First-principles data

Calculations on CeCu2Si2 [#139] with optB86b-vdW yield a m_spin(Ce) of 0.45 μB. When it is measured, the ordered moment is 0.1 μB (ThCr2Si2 type, for Ce, incommensurate spin-density-wave order, neutron diffraction).